Simulation summary

orthorhombic Pt6Pd2Rh in Immm
functional: HSE
unit cell volume: 267.7 Å³
number of atoms in the cell: 18